{"compound": "Pd2VMo2Se10", "space_group": "P-3m1", "method": "rVV10", "cell volume V [Å³]": 322.4, "number of atoms in the cell": 15, "volume per atom [Å³]": 21.50}
{"compound": "AlIr2Nb", "space_group": "Fm-3m", "method": "r²SCAN", "unit cell volume [Å³]": 243.8, "number of formula units Z": 4, "volume per atom [Å³]": 15.24}
{"compound": "NbPd5Ag2", "space_group": "Fmmm", "method": "r²SCAN", "cell volume V [Å³]": 501.9, "number of formula units Z": 4}
{"compound": "Zn2Pt2LaSr", "space_group": "P-3m1", "method": "revTPSS", "conventional cell volume (Z = 1) [Å³]": 133.5}
{"compound": "Co4EuP3", "space_group": "P4/mmm", "method": "LDA+U", "unit-cell volume (Z = 1) [Å³]": 106.1}
{"compound": "GaCuPdBa", "space_group": "R3m", "method": "r²SCAN", "volume of the conventional unit cell (hexagonal axes, Z = 3) [Å³]": 280.4}
{"compound": "CrPdO4", "space_group": "C2/c", "method": "r²SCAN", "volume of the unit cell (Z = 4) [Å³]": 352.3}
{"compound": "YScZn4", "space_group": "P6/mmm", "method": "r²SCAN", "unit cell volume (6 atoms) [Å³]": 111.3, "volume per atom [Å³]": 18.55}
{"compound": "Ga2TiF8", "space_group": "C2/m", "method": "GGA-PBEsol", "unit cell volume (Z = 2) [Å³]": 296.9, "volume per atom [Å³]": 13.49}
{"compound": "rutile SnO2", "space_group": "P42/mnm", "method": "DFT-LDA", "unit cell volume [Å³]": 71.96, "number of formula units Z": 2}
{"compound": "Al2Co3Ti", "space_group": "P4/mmm", "method": "r²SCAN", "unit cell volume (6 atoms) [Å³]": 71.92}
{"compound": "iron platinum", "space_group": "R-3m", "method": "r²SCAN", "unit cell volume (hexagonal axes, 6 atoms) [Å³]": 83.91}